Computed values

[r²SCAN] RhY3Zn8 (R3m): absorption cross section per unit volume of a small sphere in water from 400 to 700 nm = 16 μm²/μm³, absorption cross section per unit volume of a small sphere in water from 700 to 1350 nm = 5.1 μm²/μm³
[r²SCAN] Au3La2Pt2 (C2/m): absorption cross section per unit volume of a small sphere in water from 400 to 700 nm = 15 μm²/μm³, absorption cross section per unit volume of a small sphere in water from 700 to 1350 nm = 6.9 μm²/μm³